Computed values

Na5AgGe2S7 in C2/c was studied in DFT-r2SCAN, where its Na phonon band center equals 138 cm⁻¹, its Ag phonon band center equals 59 cm⁻¹, its Ge phonon band center equals 211 cm⁻¹ and its S phonon band center equals 222 cm⁻¹.
CdZn$_4$S$_5$ in P3m1, trigonal was studied in DFT-r2SCAN, where its Cd phonon band center equals 106 cm⁻¹, its Zn phonon band center equals 147 cm⁻¹ and its S phonon band center equals 266 cm⁻¹.